Calculated properties

Q: What does r2SCAN+rVV10 give for AsGeMnO [No. 129] (remark: has imaginary modes)?
A: The wavenumber of the most imaginary phonon mode is -210 cm-1 and the maximum phonon frequency is 494 cm-1.

Task: estimate the DFT-r2SCAN result for AuO$_6$Sm$_3$ [No. 2] (remark: has imaginary modes).
Answer: wavenumber of the most imaginary phonon mode -31 cm-1, maximum phonon frequency 670 cm-1 and ω$_{LO}$,max at Γ 670 cm-1

Q: What does r2SCAN+U give for CoO$_9$Sb$_2$Sr$_3$ [No. 12] (remark: has imaginary modes)?
A: The wavenumber of the most imaginary phonon mode is -67 cm-1 and the maximum phonon frequency is 768 cm-1.

Q: What does DFT-r2SCAN give for Mn$_3$NNi antiperovskite (remark: has imaginary modes)?
A: The wavenumber of the most imaginary phonon mode is -45 cm-1 and the maximum phonon frequency is 668 cm-1.

Q: What does DFT-r2SCAN give for double perovskite LaMgNaO$_6$W [No. 12] (remark: has imaginary modes)?
A: The wavenumber of the most imaginary phonon mode is -53 cm-1, the maximum phonon frequency is 907 cm-1 and the ω$_{LO}$,max at Γ is 906 cm-1.

Q: What does r2SCAN+rVV10 give for Ag$_3$KTe$_2$ [No. 12] (remark: has imaginary modes)?
A: The wavenumber of the most imaginary phonon mode is -11 cm-1, the maximum phonon frequency is 169 cm-1 and the ω$_{LO}$,max at Γ is 161 cm-1.

Q: What does DFT-r2SCAN give for SrTiO3 [P63/mmc] (remark: has imaginary modes)?
A: The wavenumber of the most imaginary phonon mode is -93 cm-1 and the maximum phonon frequency is 869 cm-1.

Q: What does DFT-r2SCAN give for O$_6$SY$_2$ [No. 121] (remark: has imaginary modes)?
A: The wavenumber of the most imaginary phonon mode is -61 cm-1, the maximum phonon frequency is 1278 cm-1 and the ω$_{LO}$,max at Γ is 1278 cm-1.

Q: What does r2SCAN+rVV10 give for Cl$_2$H$_6$N$_2$Pb [No. 12] (remark: has imaginary modes)?
A: The wavenumber of the most imaginary phonon mode is -32 cm-1, the maximum phonon frequency is 3528 cm-1 and the ω$_{LO}$,max at Γ is 3528 cm-1.

Task: estimate the r2SCAN+U result for Ba4MnRuO8 [Cmmm] (remark: has imaginary modes).
Answer: wavenumber of the most imaginary phonon mode -117 cm-1 and maximum phonon frequency 685 cm-1

Task: estimate the r2SCAN+U result for weberite-type Ag$_2$F$_7$InNi (remark: has imaginary modes).
Answer: wavenumber of the most imaginary phonon mode -44 cm-1 and maximum phonon frequency 566 cm-1

Q: What does r2SCAN+rVV10 give for F$_2$FeSe$_2$ [No. 65] (remark: has imaginary modes)?
A: The wavenumber of the most imaginary phonon mode is -79 cm-1.